First-principles data

- orthorhombic Ge1 Hg1 Li2 S2 Se2 (Fmm2, no. 42): DFT-PBEsol unit cell volume 717.9 Å³, number of atoms in the cell 32
- BaTa2Se6 (P-31m): DFT-PBEsol unit cell volume (9 atoms) 259.5 Å³
- trigonal Al1 Ga3 P2 Sb2 (P3m1, no. 156): PET-MAD-S 1.6 (machine-learned potential) unit cell volume 195.6 Å³, number of atoms in the cell 8
- NaCl-type CaTe: DFT (r2SCAN) cell volume (8 atoms) 259.8 Å³
- cubic Hf3 Sn1 (Fm-3m, no. 225): DFT (r2SCAN) unit cell volume (16 atoms) 341.3 Å³
- tetragonal Au1 Cu2 Rh1 (P4/mmm, no. 123): DFT (LDA) unit cell volume 52.22 Å³, number of atoms in the cell 4
- hexagonal Na3Sb (P63/mmc, no. 194): DFT (r2SCAN) volume of the unit cell 233.0 Å³, number of atoms in the cell 8
- tetragonal Nb3 Ta2 (I4/mmm, no. 139): DFT (r2SCAN) unit cell volume 180.2 Å³, number of atoms in the cell 10
- rhombohedral O3 Sc2 (R-3, no. 148): DFT (LDA) unit cell volume (hexagonal axes, Z = 6) 353.6 Å³, volume per atom 11.79 Å³
- Si3Ge2Sn (P3m1): CHGNet 0.3.0 (machine-learned potential) unit-cell volume 141.8 Å³, number of formula units Z 1
- monoclinic Al6 As5 P1 (C2, no. 5): DFT (r2SCAN) cell volume V 539.3 Å³, number of atoms in the cell 24
- orthorhombic Al2 Os1 (Pnma, no. 62): DFT-PBEsol volume of the conventional unit cell 167.1 Å³, number of formula units Z 4
- orthorhombic Se5 Th2 (Pbcn, no. 60): rVV10 unit-cell volume 717.9 Å³, number of formula units Z 4
- PtSn3S7Se (P3m1): r2SCAN+rVV10 conventional cell volume 269.5 Å³, number of formula units Z 1
- cubic Ba1 O6 Pb1 Sn1 Ti1 (F-43m, no. 216): MS2 unit-cell volume (40 atoms) 522.5 Å³
- Pd4Cu3In (Im-3m): DFT (r2SCAN) unit cell volume (16 atoms) 228.3 Å³
- KNaZn2Bi2 (P4mm): PET-MAD-S 1.6 (machine-learned potential) unit-cell volume 173.7 Å³, number of atoms in the cell 6
- cubic Bi1 Hf1 Ni1 (F-43m, no. 216): DFT (LDA) cell volume 229.1 Å³, number of formula units Z 4, volume per atom 19.09 Å³
- tetragonal Al3 Co1 Pt2 (P4/mmm, no. 123): HISS cell volume V 78.65 Å³, number of formula units Z 1, volume per atom 13.11 Å³
- CaMn2SnO6 (R3): r2SCAN+U unit cell volume (hexagonal axes, 30 atoms) 354.9 Å³, volume per atom 11.83 Å³
- FeB-type ZrGe: HSE03 cell volume 149.3 Å³, number of formula units Z 4, volume per atom 18.66 Å³
- orthorhombic Be2 O4 Pd1 (Cmmm, no. 65): r2SCAN+D3(BJ) unit-cell volume 116.9 Å³, number of atoms in the cell 14
- trigonal Mo1 N2 Ta1 (P-3m1, no. 164): PET-OMat-S (machine-learned potential) volume of the conventional unit cell 41.85 Å³, number of atoms in the cell 4
- trigonal C1 N2 Nb6 (P-31c, no. 163): DFT-PBEsol unit cell volume 239.8 Å³, number of formula units Z 2, volume per atom 13.32 Å³